Within DFT-HSE06, orthorhombic MgN₂Si is found to have an electronic permittivity of 4.01, a refractive index of 2.00, a birefringence of 0.029, a reflectance below the gap of 0.111 and an electronic polarisability of 5.07 Å³ per formula unit.

Within DFT-r2SCAN, hexagonal B₆MoV₂ [P6/mmm] is found to have a states at the Fermi level per eV per atom of its element (V 3d) of 0.98, a states at the Fermi level per eV per atom of its element (Mo 4d) of 0.67 and a states at the Fermi level per eV per atom of its element (B 2p) of 0.088.

Within r2SCAN+rVV10, a-(Ta₂O₅)₀.₃₇(ZrO₂)₀.₆₃ (remark: a learned potential made the glass; this method failed its lab check; its conductivities tend to be low) is found to have a Allen-Feldman thermal conductivity (100 K) of 0.422 W/(m K), a Allen-Feldman thermal conductivity (150 K) of 0.587 W/(m K), a Allen-Feldman thermal conductivity (200 K) of 0.709 W/(m K), a Allen-Feldman thermal conductivity (250 K) of 0.796 W/(m K), a Allen-Feldman thermal conductivity (400 K) of 0.941 W/(m K) and a Allen-Feldman thermal conductivity (500 K) of 0.987 W/(m K).

the interface of Zn₀.₅₆₂₅Cd₀.₄₃₇₅Se₀.₃₇₅Te₀.₆₂₅ with cadmium selenide, strained to GaSb (001) was studied in HSE06 + spin-orbit coupling, where its electron barrier from the first layer into the second equals -0.647 eV, its hole barrier from the first layer into the second equals 0.591 eV, its calculated first layer's gap equals 1.444 eV and its calculated second layer's gap equals 1.388 eV.

Within Boltzmann equation in r2SCAN, tetragonal AuCuSiTe₄Zn [I4̄] (temperature: 300) is found to have a mean lattice thermal conductivity at 300 K by the Boltzmann equation in r2SCAN of 1.04 W/(m K), a lattice thermal conductivity in its worst direction at 300 K by the Boltzmann equation in r2SCAN of 0.84 W/(m K), a ratio of the best direction's lattice thermal conductivity to the worst's at 300 K by the Boltzmann equation in r2SCAN of 1.36, a mean width of the phonons, as a share of their frequency, at 300 K by the Boltzmann equation in r2SCAN of 4.20 % and a share of the lattice thermal conductivity that is tunnelling between modes at 300 K by the Boltzmann equation in r2SCAN of 8.45 %.

rhombohedral Cu₃Pd [R3̄m] was studied in HISS, where its calculated band gap equals 0.00 eV. In experiments on Cu3Pd (Fm-3m), the band gap is 0 eV (a metal, no gap).

SrLaPSe [R3m] was studied in r2SCAN+rVV10 and r2SCAN (remark: signs depend on the cell's orientation), where its piezoelectric stress coefficient (e15) equals -0.21 C/m², its piezoelectric stress coefficient (e22) equals 0.13 C/m², its piezoelectric stress coefficient (e31) equals -0.04 C/m² and its piezoelectric stress coefficient (e33) equals 0.04 C/m².

Within DFT-r2SCAN, Ba2PtO3 [Immm] is found to have a bulk over shear modulus of 2.04, a longitudinal sound speed of 4.53 km/s, a transverse sound speed of 2.47 km/s, a mean sound speed of 2.75 km/s, a Debye temperature of 315 K and a minimum lattice thermal conductivity of 0.78 W/(m K).